First-principles data

Compound  Space group  System  Theory  Remark  Energy relative to the R-3m order [meV/atom]
tetragonal ordered ScAs0.5Sb0.5  P4/mmm, tetragonal  ordered P2/m structure with 67% unlike-atom pairs  optPBE-vdW  doubtful: it includes the strain energy of another functional's geometry  45.79